## Pb2InTaO6 [Pmm2]
rev-vdW-DF2 results
unit cell volume: 144.9 Å³
number of atoms in the cell: 10
volume per atom: 14.49 Å³

## NaCeSn [P6<sub>3</sub>/mmc]
r2SCAN meta-GGA results
unit cell volume: 178.1 Å³
number of atoms in the cell: 6

## cubic CsCdCl<sub>3</sub> [Pm-3m]
PET-MAD-S 1.6 (machine-learned potential) results
unit cell volume: 145.1 Å³
number of formula units Z: 1

## ErOsSi [Pnma]
GGA-PBE results
unit-cell volume (Z = 4): 212.6 Å³

## Ir6SiGe [I-42m]
PET-MAD-S 1.6 (machine-learned potential) results
cell volume: 223.3 Å³
number of formula units Z: 2
volume per atom: 13.96 Å³

## Rh<sub>2</sub>Pd<sub>2</sub>Pt<sub>3</sub> [C2/m]
r2SCAN meta-GGA results
volume of the conventional unit cell: 207.3 Å³
number of formula units Z: 2

## CsRb<sub>2</sub>Ag<sub>3</sub>As<sub>2</sub> [R-3m]
rSCAN results
unit cell volume (hexagonal axes, Z = 3): 740.5 Å³

## InP
GGA-PBEsol results
volume of the unit cell: 203.2 Å³
number of atoms in the cell: 8

## Zr<sub>4</sub>W [I4/m]
HSE06 hybrid DFT results
volume of the unit cell (10 atoms): 217.7 Å³
volume per atom: 21.77 Å³

## Bi<sub>3</sub>SbTe<sub>6</sub> [R3m]
GFN1-xTB (tight binding) results
volume of the unit cell (hexagonal axes): 905.5 Å³
number of atoms in the cell: 30

## As<sub>4</sub>Te<sub>3</sub>S<sub>3</sub> [P1]
r2SCAN+rVV10 results
unit cell volume: 276.2 Å³
number of atoms in the cell: 10

## MgAlSiN<sub>3</sub> [Cc]
GGA-PBEsol results
unit-cell volume: 254.2 Å³
number of atoms in the cell: 24

## Fe<sub>3</sub>Mn [P2/m]
PET-OMat-S (machine-learned potential) results
volume of the conventional unit cell (4 atoms): 44.74 Å³

## Fe<sub>4</sub>Pt<sub>2</sub>Au<sub>3</sub> [Imm2]
r2SCAN meta-GGA results
cell volume V (Z = 2): 267.5 Å³

## PbMgSSe [P-4m2]
GGA-PBEsol results
volume of the unit cell (Z = 2): 240.3 Å³

## Hf<sub>2</sub>CN [P6<sub>3</sub>/mmc]
r2SCAN meta-GGA results
unit-cell volume: 192.6 Å³
number of formula units Z: 4

## Mg<sub>4</sub>ZnCdSe<sub>6</sub> [C2/m]
HSE06 hybrid DFT results
conventional cell volume: 495.3 Å³
number of atoms in the cell: 24

## Cd<sub>2</sub>ZnSTe<sub>2</sub> [Imm2]
PBE+D4 results
volume of the unit cell: 351.0 Å³
number of formula units Z: 2

## Ba<sub>2</sub>MgAgAu<sub>4</sub>Zn<sub>4</sub> [C2/m]
GGA-PBEsol results
unit cell volume (Z = 2): 518.1 Å³

## BiSbSTe<sub>2</sub> [R3m]
PET-OMat-S+D3(BJ) (machine-learned potential) results
volume of the unit cell (hexagonal axes): 449.8 Å³
number of formula units Z: 3
volume per atom: 29.98 Å³

## Cr [Im-3m]
SCAN results
unit cell volume (2 atoms): 22.16 Å³

## Ti<sub>2</sub>WAl [P4/mmm]
HSE06 hybrid DFT results
cell volume (4 atoms): 64.20 Å³
volume per atom: 16.05 Å³

## Ga3AlSb4 [P-43m]
r2SCAN meta-GGA results
cell volume (8 atoms): 232.1 Å³

## Li3Al2 [R-3m]
r2SCAN+rVV10 results
cell volume V (hexagonal axes, 15 atoms): 241.5 Å³
volume per atom: 16.10 Å³

## SrAu<sub>6</sub>F<sub>8</sub> [R-3]
r2SCAN meta-GGA results
volume of the conventional unit cell (hexagonal axes): 715.0 Å³
number of atoms in the cell: 45
volume per atom: 15.89 Å³

## HfNiAl<sub>5</sub> [P4/mmm]
MS2 results
unit cell volume (7 atoms): 111.2 Å³
volume per atom: 15.89 Å³

## KHf<sub>2</sub>Te<sub>6</sub> [Amm2]
r2SCAN+rVV10 results
volume of the unit cell (Z = 2): 558.4 Å³

## LiZnF3 [Pnma]
SevenNet-0 (machine-learned potential) results
unit cell volume: 215.8 Å³
number of formula units Z: 4
volume per atom: 10.79 Å³

## CuVO<sub>3</sub> [Im-3]
r2SCAN meta-GGA results
unit cell volume (40 atoms): 376.0 Å³
volume per atom: 9.400 Å³

## Ga<sub>2</sub>InAlSb<sub>4</sub> [P3m1]
DFT-LDA results
unit-cell volume: 233.8 Å³
number of formula units Z: 1
volume per atom: 29.22 Å³

## CdCr<sub>2</sub>S<sub>4</sub> thiospinel
HSE06 hybrid DFT results
unit-cell volume (Z = 8): 1088 Å³

## NbTiCr<sub>2</sub>N<sub>2</sub> [P4mm]
PET-OMat-S (machine-learned potential) results
unit-cell volume (6 atoms): 65.66 Å³